Simulation summary

cubic Eu2TcH6 (Fm-3m) by r2SCAN -> M_tot 13.00 μB per formula unit
rhombohedral Rb3Bi3USe8 (R-3m) by r²SCAN+rVV10 -> total spin moment 0.00 μB/formula unit
perovskite CaCrO3 by r²SCAN+U -> magnetic moment 0.00 μB per formula unit
rhombohedral CaSmCuNiO6 (R3) by r2SCAN (remark: 4f moments left out) -> magnetic moment 0.00 μB/formula unit
rhombohedral iron(II,III) oxide (R-3) by HSE06 -> net moment per formula unit 0.00 μB
tetragonal Co2RhAl3 (P4/mmm) by AM05+SOC -> total magnetic moment 0.02 μB per formula unit
Na2LiCoF6 (P-31m) by r²SCAN+U (remark: the magnetic order is undecided) -> M_tot per f.u. 0.00 Bohr magnetons
tetragonal Cu2GaMnSe4 (I-42m) by AM05 -> net magnetic moment 4.00 μB per formula unit
rhombohedral LuCr2AlO6 (R3) by WC (remark: another spin order may be lower) -> magnetic moment per formula unit 6.0 μB
orthorhombic RbPt (Cmcm) by r²SCAN+rVV10 (remark: the magnetic order is undecided) -> total magnetic moment 0.11 μB/formula unit
monoclinic dichromium nitride (P21/c) by r2SCAN -> magnetic moment 0.00 μB/formula unit
tetragonal Rh5Fe (P4/mmm) by LDA (remark: not the ground state) -> magnetic moment 2.30 μB/formula unit
PbZn2O4 (Imma) by r2SCAN -> total spin moment per formula unit 0.00 μB
NaPbP2Se6 (Pc) by r2SCAN -> total spin moment 0.00 μB per formula unit
Ru3Co2 (P-3m1) by PBE (remark: another spin order may be lower) -> magnetic moment 2.58 μB per formula unit
monoclinic Bi2PdF8 (C2/m) by r²SCAN+rVV10 -> magnetic moment 0.00 μB per formula unit
rhombohedral Ag2TiTeO6 (R3) by PBE -> magnetic moment 0.00 μB per formula unit
RhVO4 (Cmcm) by r²SCAN+U -> M_tot 0.00 μB per formula unit
Ti6FeCo (I4/mmm) by r2SCAN -> magnetic moment 0.23 μB/formula unit
rhombohedral CuFeC2O6 (R-3) by r²SCAN0 -> magnetic moment per formula unit 5.0 μB
tetragonal Mg2SnSiN4 (I-42m) by HSE06 -> total magnetic moment 0.00 μB per formula unit
hexagonal MnAl6Sn2 (P-62m) by r²SCAN+rVV10 (remark: another spin order may be lower) -> magnetic moment per formula unit 0.68 μB
monoclinic lithium orthogermanate (Pc) by r2SCAN -> net magnetic moment 0.00 μB per formula unit
orthorhombic TiNbO4 (Pnc2) by PBEsol -> net magnetic moment 0.96 μB per formula unit